Simulation summary

Calculations on Sr<sub>3</sub>Ni<sub>2</sub>O<sub>6</sub> [I4/mmm, no. 139] with r²SCAN+U yield a cell volume V of 291.1 Å³ and a number of formula units Z of 2.
Calculations on Mn2GeO4 [I-42d] with r²SCAN+U yield a cell volume V of 368.8 Å³, a number of formula units Z of 4 and a volume per atom of 13.17 Å³.
Calculations on Sn<sub>2</sub>SiGeO<sub>8</sub> [Immm, no. 71] with PBE yield a cell volume V of 256.3 Å³ and a number of atoms in the cell of 24.
With PBEsol, we obtain for C40 chromium disilicide [P6<sub>2</sub>22, no. 180] a cell volume V of 104.3 Å³ and a number of atoms in the cell of 9.
Calculations on HgZnSSe [R3m, no. 160] with Stillinger-Weber (force field) yield a cell volume V (hexagonal axes, 12 atoms) of 288.1 Å³.
With r2SCAN, we obtain for LiBiTe<sub>2</sub> [R-3m, no. 166] a cell volume V (hexagonal axes, Z = 3) of 359.1 Å³.
Calculations on monocalcium aluminate (CaAl<sub>2</sub>O<sub>4</sub>) [P6<sub>3</sub>, no. 173] with r2SCAN yield a cell volume V (42 atoms) of 535.9 Å³.
With PBEsol, we obtain for monoclinic V6C5 [C2/m] a cell volume V of 208.8 Å³, a number of atoms in the cell of 22 and a volume per atom of 9.491 Å³.
Calculations on ordered Sn<sub>0.4375</sub>Ge<sub>0.125</sub>Si<sub>0.4375</sub> [P3m1, no. 156] with MACE-MPA-0 (machine-learned potential) yield a cell volume V of 430.9 Å³ and a number of atoms in the cell of 16.
Calculations on LuInSc<sub>2</sub>Tl<sub>4</sub>Se<sub>8</sub> [C2/m, no. 12] with r2SCAN yield a cell volume V (Z = 2) of 865.4 Å³ and a volume per atom of 27.04 Å³.
With PBE, we obtain for In<sub>3</sub>Ag<sub>5</sub>O<sub>4</sub> [C2/m, no. 12] a cell volume V (24 atoms) of 488.9 Å³.
Calculations on Ni<sub>12</sub>Pt<sub>2</sub>Si<sub>7</sub> [P-6, no. 174] with r2SCAN yield a cell volume V (Z = 1) of 236.5 Å³.
Calculations on LiLaO<sub>2</sub> [R-3m, no. 166] with sX-LDA yield a cell volume V (hexagonal axes) of 160.8 Å³ and a number of atoms in the cell of 12.
Calculations on Mn<sub>3</sub>Sn [P6<sub>3</sub>/mmc, no. 194] with PBEsol yield a cell volume V of 106.0 Å³, a number of formula units Z of 2 and a volume per atom of 13.24 Å³.
Calculations on CuAlF<sub>6</sub> [P-3, no. 147] with SevenNet-l3i5 (machine-learned potential) yield a cell volume V (Z = 3) of 285.5 Å³ and a volume per atom of 11.90 Å³.
With LDA, we obtain for NpAu<sub>2</sub>Ge<sub>2</sub> [I4/mmm, no. 139] (remark: not the ground state) a cell volume V of 187.5 Å³ and a number of atoms in the cell of 10.